Computed values

We ran r²SCAN+rVV10 on copper indium tin telluride (CuInSnTe₄) [I4̄] and found that its E_form is -0.26 eV/atom.
When rubidium lanthanum sulfide (RbLaS₂) [R3̄m] is calculated with PBEsol, the E_form is -1.91 eV/atom.
We ran r2SCAN on MgZn12 [C2/m] and found that its E_form is 0.01 eV/atom.
We ran r2SCAN on KLi5Nb6O12 [P-6m2] and found that its E_form is -2.56 eV/atom.
When lanthanum ruthenium rhodium silicide (LaRuRhSi₂) [I4̄m2] is calculated with r²SCAN+rVV10, the E_form is -1.06 eV/atom.
We ran r2SCAN on NaCrH4 [P-421m] and found that its E_form is -0.08 eV/atom.
When KNi2GeP [P21/m] is calculated with r2SCAN, the E_form is -0.41 eV/atom.
When TaNbC2 [P-6m2] is calculated with r2SCAN, the E_form is -0.28 eV/atom.
We ran r²SCAN+rVV10 on TeSe₂ [R3̄m] and found that its E_form is 0.01 eV/atom.
When lanthanum cadmium tin oxide (La₂Cd₃Sn₃O₁₂) [P1̄] is calculated with r2SCAN, the E_form is -2.15 eV/atom.
We ran r²SCAN+D4 on ScPO₄ [Cmcm] and found that its E_form is -3.15 eV/atom.
When NaCl-type LaO is calculated with r²SCAN+rVV10, the E_form is -3.13 eV/atom.
When sodium nickel manganese oxide (NaNiMnO₄) [P2₁/m] is calculated with r2SCAN, the E_form is -1.73 eV/atom.
When lutetium chromium oxide (Lu₅Cr₃O₁₂) [Pmc2₁] is calculated with r²SCAN+U, the E_form is -3.35 eV/atom.
We ran r2SCAN on ordered Nb₀.₅Ta₀.₅Co₃ [P6̄m2] and found that its E_form is -0.04 eV/atom.
We ran r²SCAN+U on vanadium oxide (V₃O₅) [Cmcm] and found that its E_form is -2.51 eV/atom. As measured, V3O5 (P2/c) has a formation enthalpy of -465 kcal/mol, or -2.52 eV/atom (298 K).
When Mn₂RbAsS [Pnma] is calculated with r²SCAN+rVV10, the E_form is -0.83 eV/atom.
We ran PBE on rubidium tungsten oxide (Rb₂WO₄) [C2/m] and found that its E_form is -2.21 eV/atom.
When Zn₄RbAsP₂ [R3̄m] is calculated with r2SCAN, the E_form is -0.39 eV/atom.
We ran r2SCAN on BaCd₂ intermetallic [Imma] and found that its E_form is -0.38 eV/atom.
We ran PBE on cesium niobium antimonide (CsNb₃Sb₅) [P6/mmm] and found that its E_form is -0.30 eV/atom.
When ordered PbTe₀.₂₅Se₀.₇₅ [Pm3̄m] is calculated with PBEsol, the E_form is -0.47 eV/atom.
When niobium nitride (NbN₂) [P2₁/c] is calculated with r2SCAN, the E_form is -0.73 eV/atom.
We ran SevenNet-0 (machine-learned potential) on Zn₂Mg₂KAsO₃ [Amm2] and found that its E_form is -1.37 eV/atom.
When RhInO₃ perovskite is calculated with r2SCAN, the E_form is -1.33 eV/atom.
When strontium actinium titanium oxide (SrAcTi₂O₆) [Fm3̄m] is calculated with r²SCAN+U, the E_form is -3.52 eV/atom.
We ran PBE on barium hafnium nitride (BaHfN₂) [P4/nmm] and found that its E_form is -1.32 eV/atom.
We ran r2SCAN on Re₉Cu₃Al₈ intermetallic [I4/mmm] and found that its E_form is -0.24 eV/atom.
When lanthanum molybdenum boride (LaMo₂B₂) [I4/mmm] is calculated with optB88-vdW, the E_form is -0.13 eV/atom.
When Ga2S3 [P21/c] is calculated with r²SCAN+D4, the E_form is -0.77 eV/atom. As measured, Ga2S3 (Cc) has a formation enthalpy of -516.3 kJ/mol (298 K).
When gold sulfide (AuS₂) [C2/c] is calculated with r²SCAN+rVV10, the E_form is 0.05 eV/atom.
When tungsten germanide (W₂Ge) [I4/mcm] is calculated with r2SCAN, the E_form is 0.34 eV/atom.